formula & space group & system & method & result \\
\hline
Janus SnSeS & P3m1, no. 156 & - & r2SCAN+rVV10 & volume per atom 24.7 Å³ per atom \\
MoAl5 & P6322 & (10-10) surface, ending in half a plane of Al over MoAl3 & DFT-r2SCAN & γ$_{surf}$ 1.70 J/m2 \\
LaHoS3 & P21/m & - & DFT-r2SCAN & volume per atom 23.7 Å³ per atom \\
Mn$_2$Co$_2$Al$_7$ & C2/m, no. 12 & +2% biaxial strain parallel to (001) & PBEsol+DMFT & largest long-lived d-shell local moment in the paramagnetic state 1.827 μB; largest instantaneous d-shell moment m$_{inst}$ 2.533 μB \\
BaSn2Cl6 & C2/m & - & r2SCAN+rVV10 & enthalpy of formation -1.77 eV/atom \\
C$_{28}$H$_{28}$CuN$_2$O$_8$ & P$\bar{1}$, no. 2 & - & r2SCAN+rVV10 & stiffness matrix element C$_{24}$ 1.6 GPa; stiffness matrix element C$_{25}$ -1.9 GPa; stiffness matrix element C$_{26}$ -4.4 GPa; stiffness matrix element C$_{34}$ -7.0 GPa; stiffness matrix element C$_{35}$ 2.1 GPa; stiffness matrix element C$_{36}$ 1.3 GPa \\
YZr$_2$Ga$_2$ & P4/mbm, no. 127 & - & DFT-r2SCAN & ħω_p 2.94 eV; rms electron group velocity at E$_F$ 3.02 ×10⁵ m/s; interconnect figure of merit ρλ 18.9 ×10⁻¹⁶ Ω m²; smallest intraband plasma frequency 2.66 eV; Drude plasma energy (maximum over directions) 3.42 eV; ρλ product along the best axis 15.1 ×10⁻¹⁶ Ω m² \\
ZrTiN2 & P4/mmm & - & DFT-r2SCAN & enthalpy of formation -1.86 eV/atom \\